Simulation summary

Crystal & Symmetry & Case & Method & Remark & Result & experiment \\
\hline
tetragonal V3O4 & I41/amd & - & r2SCAN+U & - & magnetization M 0.0 μB/atom & - \\
rhombohedral silver(I) orthoborate & R-3c & Ge(B) & r2SCAN with HSE06 band edges & - & PL band width W(300 K) for electron capture by the +1 state 0.38 eV & - \\
orthorhombic yttrium molybdate & Pba2 & - & r2SCAN shifted to the HSE06 gap & - & a-axis refractive index at 589 nm 1.94; real part of the refractive index for E ∥ b at 589 nm 1.94; c-axis refractive index at 589 nm 1.98 & Y2Mo3O12 (phase not stated): refractive index 2.03 (at 589 nm, in the basal plane), refractive index 2.031 (at 589 nm, along c) \\
tetragonal AlAgGeSe4 & I-4 & 600 K & r2SCAN+rVV10 & - & κ_lat 0.89 W/m·K; isotopically pure lattice thermal conductivity 0.89 W/m·K; lattice thermal conductivity at a grain size of 100 nm 0.67 W/m·K; lattice heat diffusivity 0.55 mm²/s; volumetric specific heat at constant volume 1.60 MJ/(m³ K); heat-capacity-weighted mean anharmonic linewidth relative to frequency (%) 5.4 & - \\
tetragonal Mo3B2(110) on top of hexagonal MnTe(10-10) & - & - & r2SCAN+rVV10 & - & minimum interfacial distance 2.75 Å; interface dipole potential -0.378 eV & - \\
Cs3Cd2F7 & I4/mmm & - & r2SCAN meta-GGA & - & Vzz at the Cd nucleus -2.25 ×10²¹ V/m²; electric field gradient asymmetry η at the cadmium nucleus 0.00 & - \\
monoclinic InCuSrSe3 & P21/m & - & r2SCAN+D3(BJ)-ATM & doubtful & mh* (harmonic average over directions) 0.835 m_e & - \\
tetragonal BiThLiS & P4/nmm & - & r2SCAN meta-GGA & - & calculated min. direct gap 0.44 eV; calculated band-gap energy (incl. SOC) 0.00 eV & - \\
tetragonal Mg3Y5 & P4/mmm & - & r2SCAN meta-GGA & - & number of electrons per f.u. not assigned to any atom 0.50 & - \\
Ba3Fe2Ga2Al2O12 & P21 & - & r2SCAN+U & - & m*h,a 8.3 m_e; effective hole mass along the ab-plane normal 21 m_e; hole mass along the b-axis 24 m_e & - \\
monoclinic Ni2TaSe2S & P21/m & - & r2SCAN+rVV10 & - & S quadrupolar coupling magnitude 12.5 MHz; highest NQR transition frequency for S 6.54 MHz & - \\
tetragonal Al5IrRh4 & P4/mmm & - & r2SCAN meta-GGA & - & D(EF) 0.22 per eV per atom & - \\
Rb2Tb2NpS6 & C2/m & - & r2SCAN+rVV10 & 4f levels left out & E_above_hull 5 meV/atom; calculated density 4.71 g/cm^3; net non-4f magnetic moment 0.00 μB per formula unit; formation energy with SOC -2.069 eV per atom & - \\
monoclinic palladium monoantimonide & P21/m & - & r2SCAN meta-GGA & - & bare plasma frequency ωpl 6.69 eV; square root of the mean-square Fermi velocity 8.45 ×10⁵ m/s; bulk resistivity × electron mean free path 10.1 ×10⁻¹⁶ Ω m²; smallest principal plasma frequency 5.62 eV; largest principal plasma frequency 7.48 eV; ρλ product along the best axis 8.40 ×10⁻¹⁶ Ω m² & - \\
SrTbAuTe3 & Cmcm & - & r2SCAN+rVV10 & 4f levels left out & E_above_hull 10 meV/atom; calculated density 7.59 g/cm^3; formation energy with SOC -1.373 eV per atom & - \\
tetragonal Mg4As2O & I4/mmm & - & r2SCAN meta-GGA & - & average partial charge on magnesium by Bader partitioning 1.67 e; average partial charge on arsenic by Bader partitioning -2.42 e; average partial charge on oxygen by Bader partitioning -1.84 e & - \\
orthorhombic IrRhNiZr & Pmmm & - & r2SCAN meta-GGA & - & formation energy from the elements -0.7 eV per atom & - \\
C-type yttrium sesquioxide & - & Ca(Y)–Ca(Y) center & HSE06 hybrid DFT & - & Eb (Fermi energy at mid-gap, positive = bound) -0.37 eV; Eb (Fermi energy at the conduction band edge, positive = bound) -0.37 eV; Eb (neutral pair from neutral constituents, positive = bound) 0.68 eV & - \\
triclinic SnCdGeAsP & P1 & - & HSE06 + SOC & - & S (undoped, highest-σ direction, 300 K) -4 μV K⁻¹; S (undoped, highest-σ direction, 600 K) -5 μV K⁻¹; S (undoped, highest-σ direction, 900 K) 5 μV K⁻¹; 300 K undoped thermopower along the axis of second-highest σ -112 μV K⁻¹; 600 K undoped thermopower along the axis of second-highest σ -118 μV K⁻¹; 900 K undoped thermopower along the axis of second-highest σ -106 μV K⁻¹ & - \\
hexagonal CdSrAsH & P63mc & - & r2SCAN meta-GGA & - & mean on-site force constant Φii of Sr 65 N/m; mean on-site force constant Φii of Cd 92 N/m; mean on-site force constant Φii of As 113 N/m; mean on-site force constant Φii of H 46 N/m & - \\
rhombohedral MnNi & R-3m & - & DFT-LDA & - & magnetization M 0.0 μB/atom & - \\
orthorhombic GaSnO4B & Pnma & - & r2SCAN meta-GGA & - & average phonon frequency of the Ga atoms 235 cm-1; average phonon frequency of the Sn atoms 132 cm-1; average phonon frequency of the B atoms 892 cm-1; average phonon frequency of the O atoms 503 cm-1 & - \\
tetragonal thorium nitride bromide & P4/nmm & 300 K & r2SCAN+rVV10 & - & upper cut-off frequency enclosing 50% of the integrated spectral thermal conductivity κ(ω) for 100 nm grains 87 cm-1; upper cut-off frequency enclosing 90% of the integrated spectral thermal conductivity κ(ω) for 100 nm grains 441 cm-1 & - \\
orthorhombic CuMgAg2Sc4 & Amm2 & superlattice period 1 + 1 & DFT-LDA & doubtful: it includes the strain energy of another functional's geometry & formation energy from the elements -0.2 eV per atom & - \\